Computed values

Q: What does strained cells' levels (r2SCAN, without spin-orbit coupling) give for SrAlGeH in P3m1 (temperature: 300, bands: hse06, carriers: holes, doping: 19)?
A: The hole deformation potential Ξ_h is 2.5 eV.

Q: What does strained cells' levels (r2SCAN, without spin-orbit coupling) give for PtGeTe in No. 29 (temperature: 600, bands: hse06, carriers: holes, doping: 19)?
A: The hole deformation potential Ξ_h is 2.2 eV.